DFT results

When orthorhombic BeAl2GeN4 in No. 31 is calculated with r2SCAN, the volume is 9.8 Å³/atom.

We ran r2SCAN on trigonal CoCu2Ag2 in No. 156 (at 16 GPa) and found that its volume is 13.8 Å³/atom.

When tetragonal ZrRhAu2 in No. 123 is calculated with HISS, the volume is 17.0 Å³/atom.

We ran PBEsol on Ca8Bi3SbO2 in Amm2 and found that its volume is 25.6 Å³/atom.

When monoclinic Cu2HfSe2S in No. 12 is calculated with r2SCAN, the volume is 20.2 Å³/atom.

We ran r2SCAN+D3(BJ) on trigonal ordered Hf0.2Zr0.8S0.6Se1.4 in No. 156 (+3% uniaxial strain along [11-20]) and found that its volume is 25.1 Å³/atom.

We ran r2SCAN on orthorhombic ZrTaN3 in No. 62 and found that its volume is 10.7 Å³/atom.

We ran PBEsol on Li2HgSiS3Te in Cm and found that its volume is 22.3 Å³/atom.

We ran r2SCAN+rVV10 on BaZnAl in Cmcm and found that its volume is 30.7 Å³/atom.

When rock-salt CaSe in No. 225 is calculated with r2SCAN+rVV10, the volume is 25.8 Å³/atom.

When hexagonal Ba5Zn3Cd3 in No. 187 is calculated with r2SCAN, the volume is 33.9 Å³/atom.

We ran PET-MAD-S 1.6 (machine-learned potential) on cubic Hf6InBi in No. 200 and found that its volume is 22.0 Å³/atom.